Simulation summary

lithium metaphosphate [Aem2] was studied in HSE, where its unit cell volume (20 atoms) equals 241.2 Å³ and its volume per atom equals 12.06 Å³.
Within DFT-LDA, Tl2TiF6 [P-3m1] is found to have a volume of the unit cell (Z = 1) of 133.3 Å³.
Within rev-vdW-DF2, WSeTe [P63mc] is found to have a volume of the unit cell of 137.2 Å³, a number of atoms in the cell of 6 and a volume per atom of 22.87 Å³.
cuprous chromite [C2/m] was studied in SevenNet-l3i5 (machine-learned potential) (remark: doubtful), where its unit cell volume (8 atoms) equals 91.86 Å³.
Ca6IrAg5 [Cmmm] was studied in GGA-PBEsol, where its cell volume equals 553.9 Å³ and its number of atoms in the cell equals 24.
Within PBE+U, beta-manganese pyrovanadate is found to have a unit cell volume of 292.8 Å³, a number of atoms in the cell of 22 and a volume per atom of 13.31 Å³.
Within BEEF-vdW, Rb6Au4BrCl [I4/mmm] is found to have a volume of the conventional unit cell (24 atoms) of 919.3 Å³.
AlScN2 [C2/m] was studied in SevenNet-0 (machine-learned potential), where its conventional cell volume (24 atoms) equals 244.6 Å³.
Within GGA-PBEsol, Ti2PdCu2Zn2 [R-3m] is found to have a volume of the unit cell (hexagonal axes, 21 atoms) of 285.8 Å³.
Within PBE+U, RbAgVF6 [Imma] is found to have a conventional cell volume (36 atoms) of 616.7 Å³.
Within r²SCAN, ScZr3TiSi3 [P-31m] is found to have a conventional cell volume of 293.6 Å³ and a number of atoms in the cell of 16.
lithium peroxide [P42/mmc] was studied in GGA-PBEsol, where its cell volume V (4 atoms) equals 41.60 Å³.